crystal; symmetry; theory; result
CaHfN2; I41/amd, #141; DFT-r2SCAN; unit cell volume (16 atoms) 206.1 Å³
Hf2CoNi; P21/m; MACE-MPA-0 (machine-learned potential); "unit cell volume (8 atoms) 129.2 Å³; volume per atom 16.15 Å³"